crystal	space group	method	unit cell volume [Å³]	number of atoms in the cell
Nb4MoNi	P4/mmm	PET-OMat-S (machine-learned potential)	99.98	6
monoclinic ZnBiLaO₄	P2₁/c	r²SCAN+rVV10	426.2	28